Calculated properties

Calculations on cubic perovskite BaSiO3 with SCAN yield a volume of the conventional unit cell (5 atoms) of 54.29 Å³.